Within r2SCAN+SOC, the lithium silver niobium selenide LiAg$_2$NbSe$_4$ (space group #111) is found to have a valence spin splitting of 0.00 meV, a conduction spin splitting of 0.00 meV and a conduction spin splitting coefficient α of 0.08 eV Å.
Within r2SCAN+SOC, AgAuCl$_2$I$_2$ (space group #15) is found to have a valence spin splitting of 0.00 meV, a valence spin splitting coefficient α of 0.00 eV Å, a conduction spin splitting of 0.00 meV and a conduction spin splitting coefficient α of 0.00 eV Å.
Within r2SCAN+SOC, Ag$_2$Cs$_2$SSe (space group #11) is found to have a valence spin splitting of 0.00 meV, a valence spin splitting coefficient α of 0.00 eV Å, a conduction spin splitting of 0.00 meV and a conduction spin splitting coefficient α of 0.00 eV Å.
the magnesium zinc fluoride MgZn$_3$F$_8$ (space group #8) was studied in r2SCAN+SOC, where its valence spin splitting equals 1 meV and its conduction spin splitting equals 0.00 meV.
Within r2SCAN+SOC, the cesium thorium chloride Cs$_2$ThCl$_6$ (space group #164) is found to have a valence spin splitting of 0.00 meV, a valence spin splitting coefficient α of 0.00 eV Å, a conduction spin splitting of 0.00 meV and a conduction spin splitting coefficient α of 0.00 eV Å.
Within r2SCAN+SOC, C$_{17}$H$_{18}$N$_2$O$_2$ (space group #2) is found to have a valence spin splitting of 0.00 meV, a valence spin splitting coefficient α of 0.00 eV Å, a conduction spin splitting of 0.00 meV and a conduction spin splitting coefficient α of 0.00 eV Å.
Within r2SCAN+SOC, Hf$_3$N$_2$O$_3$ (space group #8) is found to have a valence spin splitting of 43 meV and a conduction spin splitting of 0.00 meV.
Within r2SCAN+SOC, Ga2Te2S (space group Cc) is found to have a valence spin splitting of 38 meV, a valence spin splitting coefficient α of 0.86 eV Å and a conduction spin splitting of 140 meV.
Al$_2$O$_8$RaSi$_2$ (space group #147) was studied in r2SCAN+SOC, where its valence spin splitting equals 0.00 meV, its valence spin splitting coefficient α equals 0.00 eV Å, its conduction spin splitting equals 0.00 meV and its conduction spin splitting coefficient α equals 0.00 eV Å.
the potassium barium niobium oxide KBa$_3$NbO$_6$ (space group #167) was studied in r2SCAN+SOC, where its valence spin splitting equals 0.00 meV, its valence spin splitting coefficient α equals 0.00 eV Å, its conduction spin splitting equals 0.00 meV and its conduction spin splitting coefficient α equals 0.00 eV Å.
N$_2$SeTe$_2$Y$_4$ (space group #12) was studied in r2SCAN+SOC, where its valence spin splitting equals 0.00 meV, its valence spin splitting coefficient α equals 0.00 eV Å, its conduction spin splitting equals 0.00 meV and its conduction spin splitting coefficient α equals 0.00 eV Å.
Within r2SCAN+SOC, potassium beryllium fluoroborate (space group #167) is found to have a valence spin splitting of 0.00 meV, a valence spin splitting coefficient α of 0.00 eV Å, a conduction spin splitting of 0.00 meV and a conduction spin splitting coefficient α of 0.00 eV Å.
RbKCl₂F₂ (space group I4mm, No. 107) was studied in r2SCAN+SOC, where its valence spin splitting equals 0.00 meV and its conduction spin splitting equals 0.00 meV.
Within r2SCAN+SOC, Cd2ZrF8·6H2O (space group C2/c) is found to have a valence spin splitting of 0.00 meV, a valence spin splitting coefficient α of 0.00 eV Å, a conduction spin splitting of 0.00 meV and a conduction spin splitting coefficient α of 0.00 eV Å.
Cs3RbTe2 (space group P-4m2) was studied in r2SCAN+SOC, where its valence spin splitting equals 0.00 meV and its conduction spin splitting equals 0.00 meV.
CdTiTeO6 (space group P-31c) was studied in r2SCAN+SOC, where its valence spin splitting equals 0.00 meV, its valence spin splitting coefficient α equals 0.00 eV Å, its conduction spin splitting equals 0.00 meV and its conduction spin splitting coefficient α equals 0.00 eV Å.
the potassium niobium sulfide K$_3$NbS$_4$ (space group #62) was studied in r2SCAN+SOC, where its valence spin splitting equals 0.00 meV, its valence spin splitting coefficient α equals 0.00 eV Å, its conduction spin splitting equals 0.00 meV and its conduction spin splitting coefficient α equals 0.00 eV Å.
C$_{17}$H$_{15}$ClO$_2$ (space group #4) was studied in r2SCAN+SOC, where its valence spin splitting equals 0.00 meV and its conduction spin splitting equals 0.00 meV.
Within r2SCAN+SOC, the lithium bromide LiBr$_3$ (space group #166) is found to have a valence spin splitting of 0.00 meV, a valence spin splitting coefficient α of 0.00 eV Å, a conduction spin splitting of 0.00 meV and a conduction spin splitting coefficient α of 0.00 eV Å.
orthorhombic lithium gallium sulfide was studied in r2SCAN+SOC, where its valence spin splitting equals 0.00 meV, its valence spin splitting coefficient α equals 0.05 eV Å and its conduction spin splitting equals 0.00 meV.
Within r2SCAN+SOC, B$_6$Ba$_3$F$_2$O$_{11}$ (space group #4) is found to have a valence spin splitting of 0.00 meV and a conduction spin splitting of 0.00 meV.
Within r2SCAN+SOC, the francium potassium vanadium oxide FrK$_2$VO$_4$ (space group #121) is found to have a valence spin splitting of 0.00 meV and a conduction spin splitting of 0.00 meV.
γ-tristrontium tungstate was studied in r2SCAN+SOC, where its valence spin splitting equals 5 meV, its valence spin splitting coefficient α equals 0.06 eV Å, its conduction spin splitting equals 0.00 meV and its conduction spin splitting coefficient α equals 0.06 eV Å.
Within r2SCAN+SOC, C$_{36}$H$_{26}$N$_8$ (space group #2) is found to have a valence spin splitting of 0.00 meV, a valence spin splitting coefficient α of 0.00 eV Å, a conduction spin splitting of 0.00 meV and a conduction spin splitting coefficient α of 0.00 eV Å.
Within r2SCAN+SOC, Cs2Li2P2S6 (space group C2/m) is found to have a valence spin splitting of 0.00 meV, a valence spin splitting coefficient α of 0.00 eV Å, a conduction spin splitting of 0.00 meV and a conduction spin splitting coefficient α of 0.00 eV Å.
the potassium tantalum selenide K$_3$TaSe$_4$ (space group #62) was studied in r2SCAN+SOC, where its valence spin splitting equals 0.00 meV, its valence spin splitting coefficient α equals 0.00 eV Å, its conduction spin splitting equals 0.00 meV and its conduction spin splitting coefficient α equals 0.00 eV Å.
BaBi2S4 (space group Cmcm) was studied in r2SCAN+SOC, where its valence spin splitting equals 0.00 meV, its valence spin splitting coefficient α equals 0.00 eV Å, its conduction spin splitting equals 0.00 meV and its conduction spin splitting coefficient α equals 0.00 eV Å.
Within r2SCAN+SOC, the potassium radium bismuth oxide KRaBiO$_4$ (space group #107) is found to have a valence spin splitting of 86 meV, a conduction spin splitting of 6 meV and a conduction spin splitting coefficient α of 0.21 eV Å.
HITeZr (space group #160) was studied in r2SCAN+SOC, where its valence spin splitting equals 250 meV and its conduction spin splitting equals 32 meV.
Within r2SCAN+SOC, C$_{16}$H$_{11}$NO$_2$ (space group #2) is found to have a valence spin splitting of 0.00 meV, a valence spin splitting coefficient α of 0.00 eV Å, a conduction spin splitting of 0.00 meV and a conduction spin splitting coefficient α of 0.00 eV Å.
Cl$_{10}$Nb$_2$OTe$_4$ (space group #2) was studied in r2SCAN+SOC, where its valence spin splitting equals 0.00 meV, its valence spin splitting coefficient α equals 0.00 eV Å, its conduction spin splitting equals 0.00 meV and its conduction spin splitting coefficient α equals 0.00 eV Å.
Within r2SCAN+SOC, C11H12ClNO4 (space group P-1) is found to have a valence spin splitting of 0.00 meV, a valence spin splitting coefficient α of 0.00 eV Å, a conduction spin splitting of 0.00 meV and a conduction spin splitting coefficient α of 0.00 eV Å.